First-principles data

formula & symmetry & functional & maximum magnetic moment on an individual atom [Bohr magnetons] & magnetization [T] & energetic preference for ferromagnetism over the lowest-lying alternative ordering [meV per magnetic atom] \\
\hline
vanadium antimonate & #109 & r²SCAN+U & 1.53 & 0.35 & 2.3 \\